Formula & Space group & Theory & Remark & Result \\
\hline
rhombohedral CoCrCl$_{6}$ & R-3 & PBEsol & - & unit cell volume (hexagonal axes, 24 atoms) 459.7 Å³; volume per atom 19.15 Å³ \\
tetragonal Ti$_{2}$CrIr$_{2}$NiAl$_{2}$ & P-4m2 & BEEF-vdW & - & unit cell volume (Z = 1) 111.4 Å³; volume per atom 13.92 Å³ \\
TcSnBi14As8S12 & P3m1 & r2SCAN & - & unit cell volume (Z = 1) 965.9 Å³ \\
tetragonal BaOsIr$_{5}$P$_{2}$ & P4/mmm & r2SCAN & - & unit cell volume (Z = 1) 155.4 Å³; volume per atom 17.27 Å³ \\
MnSe & Cc & r2SCAN & - & unit cell volume (24 atoms) 612.7 Å³ \\
tetragonal Fe$_{2}$CoPd$_{2}$ & I4mm & PBEsol & - & unit cell volume (Z = 2) 127.0 Å³ \\
CsSnIBr2 & P4/mmm & r2SCAN & - & unit cell volume (Z = 1) 213.9 Å³ \\
L12 Fe3Ga & Pm-3m & PBE & - & unit cell volume 48.87 Å³; number of formula units Z 1 \\
PtSe2 & Pnnm & PET-MAD-S 1.6 (machine-learned potential) & doubtful: it relaxed to a cell whose proportions differ from the given one's by over 8% & unit cell volume (Z = 2) 124.2 Å³ \\
trigonal Zr$_{8}$O$_{2}$N & P-3m1 & r2SCAN & - & unit cell volume (Z = 1) 204.2 Å³; volume per atom 18.56 Å³ \\
tetragonal TaWNb$_{2}$Si$_{4}$P$_{4}$ & I4mm & HSE06 & - & unit cell volume 352.8 Å³; number of formula units Z 2 \\
tetragonal Hf$_{5}$Fe$_{4}$Rh & P4/mmm & r2SCAN & - & unit cell volume 158.5 Å³; number of atoms in the cell 10; volume per atom 15.85 Å³ \\
tetragonal CoPt$_{6}$Ni & P4/mmm & LDA & - & unit cell volume (8 atoms) 109.7 Å³ \\
Mo2WRu3Ni6 & C2/m & r²SCAN+SOC & - & unit cell volume (24 atoms) 298.8 Å³ \\
tetragonal Ca$_{2}$Rh$_{3}$IrGa$_{4}$ & P-4m2 & r2SCAN & - & unit cell volume 180.9 Å³; number of formula units Z 1 \\
tetragonal Ag$_{3}$PS$_{4}$ & I-42m & PBEsol & - & unit cell volume (16 atoms) 332.9 Å³ \\
monoclinic RhTaO$_{4}$ & P2/c & HSEsol & - & unit cell volume (72 atoms) 775.4 Å³ \\
Sc3Se2S & Immm & HSE12s & - & unit cell volume 231.2 Å³; number of atoms in the cell 12; volume per atom 19.26 Å³ \\
hexagonal YH$_{2}$Cl & P6/mmm & PBE & - & unit cell volume (Z = 1) 67.75 Å³ \\
tetragonal LiGaO$_{2}$ & I4$_{1}$/amd & r²SCAN+rVV10 & - & unit cell volume (Z = 4) 136.6 Å³ \\
trigonal ZnF$_{2}$ & P3$_{1}$21 & PBEsol & doubtful & unit cell volume (Z = 3) 130.7 Å³ \\
orthorhombic CsMnO$_{4}$ & Pnma & r²SCAN+rVV10 & - & unit cell volume 436.3 Å³; number of formula units Z 4; volume per atom 18.18 Å³ \\
tetragonal Mn$_{2}$AsCl & P4mm & LDA & not the ground state & unit cell volume (Z = 1) 65.43 Å³ \\
monoclinic Zn$_{2}$Cd$_{2}$TeSe$_{2}$S & P2 & PBEsol & - & unit cell volume (8 atoms) 205.5 Å³ \\